DFT results

r2SCAN meta-GGA gives HoZn3 (Pnma) a DOS at the Fermi level of 0.41 per eV per atom. r2SCAN meta-GGA gives Ra5Nb4O15 (P-3m1) a r2SCAN Boltzmann-transport lattice thermal conductivity κ_l along the best-conducting direction at 300 K of 1.64 W m-1 K-1. r2SCAN+U shifted to the HSE06 gap predicts that LaCuMgFeO6 (Pc) has a long-wavelength index of refraction of 3.17, an optical permittivity ε_opt of 10.1, a refractive index n (λ = 589 nm) of 3.41, a long-wavelength birefringence of 0.333, an optical anisotropy Δn (589 nm) of 1.373 and an energy at which direct absorption first reaches 1 per micrometre of 1.12 eV. r2SCAN meta-GGA predicts that a (010) slab of LuMoO4Br (P-1) (OBr-terminated, with LuO beneath) has a half the trace of the surface stress tensor (tensile positive) of 0.8 N/m. r2SCAN meta-GGA gives Ba2YTaO6 (I4/m) a frequency of the most intense Raman mode of 101 1/cm, a percent of the area under the Raman spectrum due to the strongest band of 26, a Raman efficiency of the strongest peak of 49 ×10⁻⁹ per cm per sr, a summed Raman efficiency ΣS_i (all peaks) of 190 ×10⁻⁹ per cm per sr and an average electronic contribution to the dielectric constant of 4.26. r2SCAN meta-GGA gives ordered HfCoIrIn0.5Ga0.5 (P-4m2) a bulk modulus B of 190 GPa. DFT (PBEsol) gives La2Sc2Ge2N (I4/mmm) (remark: without LO-TO splitting) a highest optical phonon frequency at Γ of 453 1/cm. r2SCAN meta-GGA predicts that BaMgIn11 (C2/m) has a ⟨V_Bader⟩(Ba) of 30.7 Å3, a ⟨V_Bader⟩(Mg) of 7.8 Å3 and a ⟨V_Bader⟩(In) of 29.1 Å3. r2SCAN meta-GGA gives Be2(BO3)Cl (R-3c) a principal component of the electric field gradient at the beryllium site of 0.43 ×10²¹ V/m², an electric field gradient asymmetry η at the beryllium nucleus of 0.00, a Be quadrupolar coupling constant C_Q (absolute value) of 0.551 MHz, a highest nuclear quadrupole resonance frequency of beryllium of 0.275 MHz, a principal component of the electric field gradient at the boron site of 2.59 ×10²¹ V/m² and an electric field gradient asymmetry η at the boron nucleus of 0.00. r2SCAN+rVV10 gives CsK2AgCl4 (Cmcm) a ⟨V_Bader⟩(Cs) of 39.2 Å3, a ⟨V_Bader⟩(K) of 20.8 Å3, a ⟨V_Bader⟩(Ag) of 22.9 Å3 and a ⟨V_Bader⟩(Cl) of 36.1 Å3. r2SCAN+U predicts that a random alloy of GdTi0.625Ga0.375O3 (Pnma) has a volume per atom of 11.6 Å3/atom. PET-OMAD-S (machine-learned potential) gives the Li_Sn defect in SnTiNb2S8 (C2) (1 in every 4 substituted) (remark: doubtful: it includes the strain energy of another functional's geometry) an energy of substitution of -1.07 eV. r2SCAN meta-GGA gives Y2IrGa (P4/mmm) a partial DOS of Y 4d states at E_F per eV and Y atom of 0.36, a partial DOS of Ir 5d states at E_F per eV and Ir atom of 0.47, a partial DOS of Ga 4s states at E_F per eV and Ga atom of 0.043 and a partial DOS of Ga 4p states at E_F per eV and Ga atom of 0.31. r2SCAN+rVV10 gives CaCeCuSe3 (Cmcm) an average QTAIM charge of Ca of 1.53 e, an average QTAIM charge of Ce of 1.75 e, an average QTAIM charge of Cu of 0.27 e and an average QTAIM charge of Se of -1.18 e. r2SCAN+rVV10 gives LiYF4(112) (scheelite type) covered by Ti(0001) a metal–substrate distance of 1.52 Å. vdW-DF-cx gives Au8Ag3 (C2/m) a ΔH_f of -0.04 eV/atom. r2SCAN+rVV10 gives monolayer phosphorene/Al(110) an energy per unit area to separate the interface into unrelaxed slabs of 0.940 J/m², an interlayer spacing at the contact of 2.485 Å and a work function Φ of the contact of 4.149 eV. AM05 gives neodymium tetraboride (P4/mbm) a lattice parameter along the a axis of 7.186 Å and a c-axis length of 4.083 Å. Experimentally, it has a = 7.217, c = 4.102 Å (tetragonal). r2SCAN+rVV10 with HSE06 band edges gives Pm-3n Nb3Pt(110) on Ia-3 Y2O3(110) (remark: this method failed a lab check: a barrier's change between two metals on one substrate) a φ_Bn of 0.95 eV and a φ_Bp of 4.72 eV. r2SCAN+U and HSE06 predicts that BaLaFeTiO6 (F-43m) (remark: has imaginary modes) has an optical permittivity ε_opt of 5.30, an index of refraction (n) of 2.30, a birefringence δ of 0.000, a below-gap reflectance of 0.155, a clamped-ion polarisability of 17.5 Å³ per formula unit and a highest polar longitudinal optical phonon frequency of 713 1/cm. SG4 predicts that Sc3Ru2Tl (P4/mmm) (in the Sc3Ru2Al lattice) (remark: without LO-TO splitting) has a highest optical phonon frequency at Γ of 340 1/cm. r2SCAN meta-GGA gives Ag3GeF6 (Pnnm) a DOS at the Fermi level of 0.20 per eV per atom. PET-MAD-S 1.6+D3(BJ) (machine-learned potential) predicts that Zr2PbGeS6Se2 (Cm) (-0.5% equibiaxial strain in (100)) has a lowest q = 0 optical phonon frequency ν_opt (minus sign if imaginary) of 32.13 1/cm. GW (G0W0 from r2SCAN) predicts that magnesium indium selenide (R-3m) has a theoretical smallest direct band-gap energy E_g,dir of 1.73 eV, a quasiparticle weight at the valence band maximum of 0.77, a Z_CBM of 0.80, a theoretical E_g (with SOC) of 1.61 eV and a theoretical direct gap E_g,dir with spin-orbit coupling included of 1.61 eV.